Computed values

Task: estimate the r2SCAN+U result for Ca3V2Si3O12 (P-1).
Answer: molar heat capacity at constant volume at 50 K 22 J/(mol K), molar heat capacity at constant volume at 100 K 106 J/(mol K), molar heat capacity at constant volume at 200 K 256 J/(mol K), molar heat capacity at constant volume at 298 K 342 J/(mol K), molar heat capacity at constant volume at 600 K 446 J/(mol K) and molar heat capacity at constant volume at 1000 K 478 J/(mol K)